First-principles data

r2SCAN+rVV10 gives a film of layered hexagonal MgMoN<sub>2</sub>(0001) on hexagonal ZnO(11-20) a work of separation of 2.08 J/m² and a shortest distance across of 1.93 Å.